Crystal & Symmetry & Functional & DOS at the Fermi level [per eV per atom] \\
\hline
FeRu3 & Pmmn & r²SCAN & 0.80 \\
Y2Ni3PtP4 & P-4m2 & r²SCAN & 0.35 \\
ZrPdGa & P63/mmc & r²SCAN & 0.47 \\
Sr2F5 & Ibam & r²SCAN & 0.095 \\